Simulation summary

Task: estimate the PBEsol+DMFT result for monoclinic CoRuNi16 intermetallic (#12).
Answer: Sommerfeld coefficient 293.4 mJ/(mol K²)

Q: What does PBEsol+DMFT give for tetragonal molybdenum silicide Mo2Si (#140)?
A: The Sommerfeld coefficient is 5.568 mJ/(mol K²).

Q: What does PBEsol+DMFT give for monoclinic Cl2 Cu3 I1 N1 (#6)?
A: The Sommerfeld coefficient is 8.120 mJ/(mol K²).

Q: What does PBEsol+DMFT give for orthorhombic yttrium rhodium carbide YRhC2 (#38) (+2% uniaxial deformation along [010])?
A: The Sommerfeld coefficient is 1.888 mJ/(mol K²).

Task: estimate the PBEsol+DMFT result for Ba4NiBiO8 (Cmmm) (+1.5% uniaxial strain along [001]).
Answer: Sommerfeld coefficient 12.56 mJ/(mol K²)

Q: What does PBEsol+DMFT give for RbCo2Se2 (I4/mmm) (on the lattice of CsCo2Se2)?
A: The Sommerfeld coefficient is 36.030 mJ/(mol K²).

Q: What does PBEsol+DMFT give for TiMo5 (Cmmm) (on the lattice of VMo5)?
A: The Sommerfeld coefficient is 6.708 mJ/(mol K²).

Q: What does PBEsol+DMFT give for Sc3Co2Ni (P4/mmm)?
A: The Sommerfeld coefficient is 17.208 mJ/(mol K²).

Task: estimate the PBEsol+DMFT result for TaRh3 (P63/mmc).
Answer: Sommerfeld coefficient 6.420 mJ/(mol K²)

Task: estimate the PBEsol+DMFT result for hexagonal vanadium molybdenum nitride VMo3N4 (#187) (sheared by +1.2% between the [0001] and [1-100] axes).
Answer: Sommerfeld coefficient 8.432 mJ/(mol K²)

Q: What does PBEsol+DMFT give for rhombohedral palladium platinum bromide PdPtBr6 (#148) (keeping the NiPtBr6 lattice)?
A: The Sommerfeld coefficient is 23.848 mJ/(mol K²).

Q: What does PBEsol+DMFT give for the (110) surface of cubic Ta3Mo intermetallic (#225) (4.6 Å thick)?
A: The Sommerfeld coefficient is 14.840 mJ/(mol K²).